DFT results

| Crystal | Space group | Functional | Result |
|---|---|---|---|
| Rh (metallic rhodium) | No. 139 | PBEsol | volume of the conventional unit cell (2 atoms) 27.67 Å³ |
| TiO2 (titania) | No. 180 | PBEsol | volume of the conventional unit cell (9 atoms) 176.1 Å³ |
| GaPd2La | No. 166 | TM | volume of the conventional unit cell (hexagonal axes, 12 atoms) 243.1 Å³; volume per atom 20.26 Å³ |
| defect chalcopyrite zinc indium telluride | - | PBEsol | volume of the conventional unit cell (Z = 2) 458.2 Å³ |
| Zn2Al | Cmmm | HSE06 | volume of the conventional unit cell 189.2 Å³; number of atoms in the cell 12 |
| Bi4Nb8Ta14K | No. 123 | r2SCAN | volume of the conventional unit cell 576.5 Å³; number of formula units Z 1; volume per atom 21.35 Å³ |
| NiMoP | No. 189 | r2SCAN | volume of the conventional unit cell 109.2 Å³; number of atoms in the cell 9 |
| WC-type niobium mononitride | No. 187 | PBE | volume of the conventional unit cell (Z = 1) 21.89 Å³; volume per atom 10.94 Å³ |
| Dy2PS | R-3m | r2SCAN | volume of the conventional unit cell (hexagonal axes, Z = 3) 262.2 Å³ |
| LaCO3F | No. 189 | PBEsol | volume of the conventional unit cell 219.6 Å³; number of formula units Z 3 |
| FeNiNa2F7 | No. 74 | r2SCAN+U | volume of the conventional unit cell (44 atoms) 550.9 Å³ |
| Ti4Si2CN | P-3m1 | MS1 | volume of the conventional unit cell (8 atoms) 101.0 Å³ |
| PdC2 | No. 205 | SCAN+rVV10 | volume of the conventional unit cell (Z = 4) 121.0 Å³ |
| InSc2N3 | No. 164 | PET-MAD-S 1.6 (machine-learned potential) | volume of the conventional unit cell (Z = 1) 70.16 Å³ |
| In2Ga3P3As2 | R3m | rev-vdW-DF2 | volume of the conventional unit cell (hexagonal axes) 728.1 Å³; number of formula units Z 3 |
| SiTe2 (silicon ditelluride) | No. 205 | PBEsol | volume of the conventional unit cell (12 atoms) 303.7 Å³ |
| Bi3AuGa2 | No. 191 | PBEsol | volume of the conventional unit cell 148.8 Å³; number of atoms in the cell 6 |
| LaYAgAl | P4mm | r2SCAN+SOC | volume of the conventional unit cell (4 atoms) 102.4 Å³; volume per atom 25.61 Å³ |
| CuAuLi | No. 74 | PBE | volume of the conventional unit cell 199.5 Å³; number of atoms in the cell 12 |
| Ga3Al3InP4Sb3 | No. 8 | r2SCAN+rVV10 | volume of the conventional unit cell (Z = 2) 678.9 Å³; volume per atom 24.25 Å³ |
| NbInO2 | R-3m | HSE06 | volume of the conventional unit cell (hexagonal axes, 12 atoms) 172.1 Å³ |
| Eu2O5C | No. 63 | r2SCAN | volume of the conventional unit cell 412.5 Å³; number of formula units Z 4 |
| ZnBe2SeS2 | Cmc21 | r2SCAN+rVV10 | volume of the conventional unit cell 401.5 Å³; number of atoms in the cell 24 |
| Sc2Mn2Zn6Cd4LuTl3S18 | No. 164 | r2SCAN | volume of the conventional unit cell 809.6 Å³; number of formula units Z 1; volume per atom 22.49 Å³ |
| Sn2Hg3Se4Te | No. 160 | HSE03 | volume of the conventional unit cell (hexagonal axes) 775.4 Å³; number of atoms in the cell 30 |
| ScLaRb2S4 | No. 164 | optB88-vdW | volume of the conventional unit cell 221.1 Å³; number of atoms in the cell 8 |
| rock-salt germanium carbide | - | GFN1-xTB (tight binding) | volume of the conventional unit cell 85.10 Å³; number of formula units Z 4 |
| Y3Zr2Sn2Sb | P4/nmm | r2SCAN | volume of the conventional unit cell 436.5 Å³; number of atoms in the cell 16 |
| ordered CdS0.5Se0.5 | No. 156 | LDA | volume of the conventional unit cell 102.8 Å³; number of atoms in the cell 4 |
| AlCdPt2In2 | P-4m2 | PBEsol | volume of the conventional unit cell (Z = 1) 122.1 Å³; volume per atom 20.35 Å³ |
| wurtzite indium(III) arsenide | - | PBEsol | volume of the conventional unit cell (Z = 2) 112.8 Å³ |
| SnCu3 | No. 194 | SevenNet-0 (machine-learned potential) | volume of the conventional unit cell (8 atoms) 115.9 Å³ |